Calculated properties

monoclinic AgHfO(AsO$_{4}$) (#15) | r2SCAN | E$_{form}$: -2.06 eV atom⁻¹
trigonal MgZn$_{4}$Se$_{5}$ (#156) | r2SCAN | elastic stiffness C11: 97.9 GPa | elastic stiffness C12: 46.6 GPa | elastic stiffness C13: 36.3 GPa | elastic stiffness C33: 117 GPa | elastic stiffness C44: 20.8 GPa | elastic stiffness C14: -0.3 GPa
tetragonal AgCu$_{2}$AsTe$_{4}$ (#121) | PBEsol | lowest Γ-point phonon frequency excluding acoustic modes (imaginary reported as negative): 37.15 1/cm
orthorhombic La$_{7}$Co$_{2}$Ag$_{2}$ (#44) | r2SCAN | unscreened intraband plasma energy: 1.96 eV | minimum Drude plasma frequency over polarization directions: 1.45 eV | lowest plasmon energy: 10.67 eV | Q$_{LSP}$ (−ε′/ε″) at 633 nm: 0.42 | percentage of solar radiation absorbed by an opaque slab: 35 % | T$_{lum}$ (film thickness 10 nm): 24 %
tetragonal Ti$_{2}$Rh$_{9}$Pd (#123) | r2SCAN | bulk modulus B$_{0}$: 252 GPa
C9H18S2Te (P21) | r2SCAN+rVV10 | ⟨V$_{Bader}$⟩(C): 8.9 Å³ | ⟨V$_{Bader}$⟩(H): 6.4 Å³ | ⟨V$_{Bader}$⟩(Te): 37.6 Å³ | ⟨V$_{Bader}$⟩(S): 25.7 Å³
Cd4Te3Se (P-43m), holes | r2SCAN + spin-orbit coupling (remark: The undoped crystal's own electrons and holes change the coefficient by 10 μV/K or more up to 10¹⁸ per cm³ at 900 K, and the second set's often at heavier doping and lower temperature too. Those values hang on the gap, and on giving electrons and holes the same relaxation time. r2SCAN usually makes a gap too narrow. HSE06 gives these bands a gap of 1.17 eV) | thermopower at 900 K for a doping level of 1e+18 cm⁻³: 550 μV/K | thermopower at 900 K for a doping level of 1e+19 cm⁻³: 438 μV/K | thermopower at 900 K for a doping level of 1e+20 cm⁻³: 248 μV/K | thermopower at 900 K for a doping level of 1e+21 cm⁻³: 102 μV/K
monoclinic FrAuSiS$_{3}$ (#12) | r2SCAN+rVV10 shifted to the HSE06 gap | zero-frequency electronic refractive index: 2.13 | high-frequency dielectric constant ε$_{∞}$: 4.56 | refractive index at a wavelength of 589 nm: 2.22 | birefringence Δn at long wavelengths: 0.230 | birefringence (λ = 589 nm): 0.265 | Abbe number V$_{d}$: 19
orthorhombic SrIn$_{2}$S$_{4}$ (strontium indium sulfide) (#70), La$_{Sr}$ center, Wyckoff position 8a at (0.12, 0.12, 0.12), chemical potentials most favourable to the defect | r2SCAN+rVV10 with HSE06 band edges (remark: further charges may be stable) | midgap formation energy: -0.22 eV
LaAl4Cm3O12 (R32) | r2SCAN | Cm spin moment magnitude (with SOC): 6.28 Bohr magnetons | total spin mag. moment incl. SO coupling: 6.83 μB per formula unit
RbPuF5 (C2/c) | HSE06 | calculated minimum direct band gap: 3.76 eV
orthorhombic Cs$_{6}$Ag$_{3}$Ta$_{2}$SbTe$_{8}$Se$_{4}$ (#70) | r2SCAN+rVV10 | E$_{form}$: -0.83 eV atom⁻¹
Hf2GeAs3 (P-4m2) | r2SCAN | elastic stiffness C11: 211 GPa | elastic stiffness C12: 88.5 GPa | elastic stiffness C13: 60.6 GPa | elastic stiffness C33: 245 GPa | elastic stiffness C44: 27.9 GPa | elastic stiffness C66: 115 GPa
HfNiPtPd (Pmmm), on the lattice of HfRhPtPd | r2SCAN | average nearest-neighbour interatomic distance: 2.781 Å | average of the 12 shortest interatomic distances from the Ni site: 2.804 Å
orthorhombic Sr$_{2}$Au$_{2}$O$_{7}$ (#74) | r2SCAN | modulus of rigidity (G): 64 GPa | Young's modulus of elasticity: 167 GPa
monoclinic TlAg$_{3}$F$_{7}$ (#8) | r2SCAN | N(E$_{F}$) including spin-orbit coupling: 0.24 per eV per atom